DFT results

tetragonal Mg₂AgAlTe₄ (I4̄2m)
functional: PBEsol
average electron effective mass: 0.14 m0

TlBH4 (F-43m)
functional: r2SCAN
average electron effective mass: 1.10 m0

Al2SeS2 (I41md)
functional: r2SCAN+rVV10
average electron effective mass: 0.39 m0

monoclinic RbK₄F₅ (C2/m)
functional: PBEsol
average electron effective mass: 0.52 m0

monoclinic PaSeBr₂ (P2₁/m)
functional: r2SCAN+rVV10
average electron effective mass: 14.00 m0

anatase TiO2 (I41/amd), +3.38% shear strain between [001] and [100]
functional: HSE06
average electron effective mass: 0.61 m0
experiment: unstrained TiO2 (anatase, I41/amd): electron mass 1 m_e (smallest effective mass, slightly oxygen-deficient)

orthorhombic BaTm₂NiO₅ (Immm)
functional: r2SCAN+U
average electron effective mass: 0.73 m0

trigonal Ba₃CaSn₂O₈ (P3̄m1)
functional: r2SCAN
average electron effective mass: 0.43 m0

monoclinic Ba₄As₂BrCl (P2/m)
functional: r2SCAN+rVV10
average electron effective mass: 0.46 m0

triclinic C₂₃H₃₂O₆ (P1)
functional: r2SCAN+rVV10
average electron effective mass: 7.30 m0

rhombohedral LaTlSe₂ (R3̄m)
functional: r2SCAN+SOC
average electron effective mass: 1.15 m0

monoclinic RbKMnCl₄ (P2₁/m)
functional: r2SCAN+U+rVV10
average electron effective mass: 0.61 m0